1. Pd1 Rh1 Sn1 Ti1 (space group I-4m2, No. 119): r²SCAN elastic constant (C11) 227 GPa, elastic constant (C12) 137 GPa, elastic constant (C13) 160 GPa, elastic constant (C33) 238 GPa, elastic constant (C44) 71.6 GPa, elastic constant (C66) 63.2 GPa
2. O9 V3 Zr1 (space group Cc, No. 9): r2SCAN+U shifted to the HSE06 gap theoretical onset above band gap 0.28 eV, onset of direct absorption at 10 per μm 2.31 eV, direct absorption at 589 nm 4.4 per μm, efficiency of an ideal solar cell 0.5 μm thick by direct absorption 19.1 %
3. Ba₃As₁₄(010) (P2₁/c) on top of BaMgF₄(010) (Cmc2₁): r2SCAN+rVV10 work of separation 0.260 J/m², shortest distance across 2.57 Å, interface dipole 1.62 eV
4. Ag1 Ba1 Nd1 Te3 (space group Cmcm, No. 63): HSE06 (remark: 4f levels left out) theoretical band gap 1.31 eV